Simulation summary

## InSb-IV (Cmcm, #63)
r²SCAN+rVV10 results
E above hull: 136 meV per atom
atomization energy per atom: 2.79 eV/atom
electronic density of states at the Fermi level N(E_F): 0.32 per eV per atom
band value of the electronic specific heat coefficient: 1.52 mJ/(mol K²)
ρ: 7.04 g cm⁻³
SOC-corrected formation energy: -0.066 eV/atom
observed: InSb (F-43m): cohesive energy 128 kcal/mol (four-coordinate structure), density 5.775 g/cm³ (298 K); InSb (zincblende, F-43m): formation enthalpy -30.5 kJ/mol (300 K)

## tetragonal VPt₆In (P4/mmm, #123)
r2SCAN results
E above hull: 0.0 meV per atom
atomization energy per atom: 5.65 eV/atom
electronic density of states at the Fermi level N(E_F): 0.64 per eV per atom
band value of the electronic specific heat coefficient: 12.08 mJ/(mol K²)
ρ: 17.94 g cm⁻³
SOC-corrected formation energy: -0.485 eV/atom